formula & space group & case & functional & remark & result \\
\hline
magnesium zinc manganese fluoride (MgZnMnF$_6$) & P$\bar{3}$1c & (10$\bar{1}$1) surface, F-terminated, with F and Mg beneath, from the bulk band edges & DFT-HSE06 & - & surface EA 2.0 eV \\
potassium titanium hydride (K$_2$TiH$_6$) & P$\bar{6}$2m & - & WC & - & direction-averaged hole mass m$_h$ (harmonic mean) 2.801 m0; arithmetic mean of the Voigt and Reuss shear moduli 27.43 GPa; Hill Young's modulus E$_H$ 67.42 GPa; single-crystal elastic constant C11 78.67 GPa; single-crystal elastic constant C12 27.18 GPa \\
zirconium titanium antimonide (ZrTi$_6$Sb$_6$) & P6/mmm & point defect Hf$_\text{Ti}$, 1 in 12 & DFT-HSE06 & - & electronic DOS in a window of about ±0.4 eV centered on the Fermi energy 0.358 states/eV per atom \\
hafnium vanadium oxide (HfV$_2$O$_6$) & C2/m & - & r²SCAN+U & - & shear modulus μ 41 GPa; Young's modulus of elasticity 105 GPa \\
Pd$_9$Cu$_2$In intermetallic & P4/mmm & - & DFT-r2SCAN & - & unscreened intraband plasma energy 4.64 eV; minimum unscreened plasma energy over polarizations 4.10 eV; negative of the ratio of the real to the imaginary part of the permittivity at 633 nm 0.72; total solar absorptance of an opaque surface 29 %; VLT (10 nm film) 26 %; hyperbolic bandwidth 0.00 eV \\
lead hafnium chloride (PbHfCl$_6$) & P4$_2$/m & - & r²SCAN+rVV10 & - & heat of formation -1.9 eV/atom \\
calcium palladium germanide (Ca$_2$Pd$_2$Ge) & Fdd2 & - & DFT-r2SCAN & - & Ge quadrupolar coupling magnitude 14.5 MHz; highest ν$_{NQR}$(Ge) 2.31 MHz \\
Pd$_6$GaAl$_2$ intermetallic & P4$_2$/mnm & - & DFT-r2SCAN & - & 3p orbital population per Al atom (occupied states) 2.0; normalized first moment of the occupied Al 3p projected density of states about E$_F$ -3.90 eV \\
CSbV$_2$ & P6$_3$/mmc & - & r²SCAN+SOC & - & MAE/V 0.31 MJ/m³; MAE 0.053 meV per magnetic atom \\
TiOsFeAl intermetallic & F$\bar{4}$3m & +1.2% biaxial strain in the (001) plane & PBEsol+SOC & - & total magnetic moment per atom 0.2 Bohr magnetons per atom \\
AgSe$_4$SrTe$_2$ & I$\bar{4}$2m & - & r²SCAN+rVV10 & - & CIELAB lightness 76; a* coordinate in CIELAB color space 0.00; CIELAB yellow-blue coordinate b* 9; metric chroma C*$_{ab}$ 9 \\
francium manganese fluoride (FrMnF$_4$) & P4/n & - & r²SCAN+U & - & total magnetic moment per atom 0.7 Bohr magnetons per atom \\
La$_3$Cu$_2$In intermetallic & P4/mmm & - & DFT-r2SCAN & - & ρλ product along the least favorable axis 17.1 ×10⁻¹⁶ Ω m²; degree of transport spin polarisation -12 % \\
VFeCoGa & F-43m & +1.6% biaxial strain in the (001) plane & PBEsol+DMFT & - & calculated energy band gap 0.0 eV \\
silver cadmium indium sulfide (AgCdInS$_3$) & Cm & - & r²SCAN+rVV10 & - & In quadrupolar coupling magnitude 126 MHz; highest ν$_{NQR}$(In) 20.9 MHz \\
potassium zirconium telluride (K$_2$ZrTe$_3$) & P2$_1$/c & - & r²SCAN+rVV10 & - & K$_0$ 18 GPa \\
largely disordered Pb$_3$Ni/a-ZrO$_2$ interface & - & - & DFT-r2SCAN & a learned potential made the glass; this method failed its lab check & effective work function of the metal on the dielectric 4.091 eV \\
teepleite (BClH$_4$Na$_2$O$_4$) & - & - & DFT-r2SCAN & - & highest LO frequency of the IR-active modes 3707 cm⁻¹ \\
manganese gallium aluminum oxide (MnGa$_3$Al$_4$O$_{12}$) & P$\bar{1}$ & - & r²SCAN+U & - & maximum atomic magnetic moment μ$_{max}$ 3.34 Bohr magnetons; saturation magnetization 0.00 T; energy by which FM order is favored over the best competing order -1 meV per magnetic atom \\
hexagonal diyttrium dioxide sulfide & P$\bar{3}$m1 & point defect N$_\text{S}$ & r²SCAN with HSE06 band edges & - & E$_{ZPL}$ (electron capture, initial charge 0) 2.63 eV; reorganization energy for electron capture by the q = 0 defect 0.89 eV; avg. phonon energy (e⁻ capture at q = 0) 36 meV; S (Huang–Rhys, lower bound) for e⁻ capture at q = 0 25.0; classical ΔE$_b$ for nonradiative electron capture at charge 0 0.85 eV; E$_{em}$ (radiative e⁻ capture, initial charge 0) 1.74 eV \\
Br$_2$Ca$_2$HgO$_2$ & C2/m & - & DFT-r2SCAN & - & heat of formation -2.1 eV/atom \\
calcium gold antimonide (CaAuSb) & P6$_3$mc & (10$\bar{1}$1) surface & DFT-r2SCAN & - & surface energy γ 0.6 J/m^2 \\
Ta$_2$TiCo$_9$ intermetallic & P$\bar{3}$m1 & +3% biaxial strain in the (0001) plane & PET-MAD-S 1.6 (machine-learned potential) & - & lowest Γ-point phonon frequency excluding acoustic modes (imaginary reported as negative) 101.7 cm⁻¹ \\
Ti$_3$Ru intermetallic & Pm$\bar{3}$n & - & DFT-PBEsol & - & lowest Γ-point phonon frequency excluding acoustic modes (imaginary reported as negative) 76.88 cm⁻¹ \\
TlHF3 & C2/c & - & DFT-r2SCAN & - & convex hull distance ΔE$_{hull}$ 47 meV/atom; E$_{coh}$ 3.25 eV/atom; mass density 6.60 g cm⁻³; ΔE$_f$ with SOC -1.809 eV/atom \\
BrClS$_2$Y$_2$ & Pmm2 & - & r²SCAN+rVV10 & - & Cl 3p-band center vs. VBM (occupied states) -2.44 eV \\
spinel Y2CdS4 & Fd-3m & - & r²SCAN+rVV10 & - & electron effective mass 0.28 m0 \\
thallium mercury molybdenum fluoride (TlHg$_2$MoF$_6$) & Immm & - & r²SCAN+U & - & absolute local spin moment on Mo including SOC 0.54 Bohr magnetons; net spin magnetic moment including spin–orbit interaction 1.00 μB per formula unit \\
amorphous Ge–Sb–S (8 at.% Ge, 55 at.% Sb and 37 at.% S) & - & - & r²SCAN+rVV10 & a learned potential made the glass; its conductivities tend to be high & Cahill-Pohl minimum thermal conductivity at room temperature 0.32 W/m·K; Cahill-Pohl minimum thermal conductivity at high temperature 0.33 W/m·K; longitudinal sound speed c$_L$ 2.64 km/s; shear wave speed 1.46 km/s \\
Rh$_8$Al intermetallic & I4/mmm & - & DFT-r2SCAN & - & ε″ (interband, 0.5 eV) 235; ε″ (interband, 0.75 eV) 115; ε″ (interband, 1 eV) 78; ε″ (interband, 1.25 eV) 59; ε″ (interband, 1.5 eV) 44; ε″ (interband, 2 eV) 28 \\
silver hafnium fluoride (Ag$_2$HfF$_6$) & P2$_1$/c & - & DFT-r2SCAN & - & principal component of the electric field gradient at the silver site 3.28 ×10²¹ V/m²; Ag quadrupolar asymmetry parameter η$_Q$ 0.70; principal component of the electric field gradient at the hafnium site 7.68 ×10²¹ V/m²; Hf quadrupolar asymmetry parameter η$_Q$ 0.36; Hf quadrupolar coupling magnitude 625 MHz; highest ν$_{NQR}$(Hf) 132 MHz \\
Ca$_2$Ag$_5$Zn$_5$ intermetallic & Pmmm & - & DFT-r2SCAN & - & partial DOS of Ca 3d states at E$_F$ per eV and Ca atom 0.58; partial DOS of Ag 4d states at E$_F$ per eV and Ag atom 0.042; partial DOS of Zn 3d states at E$_F$ per eV and Zn atom 0.007 \\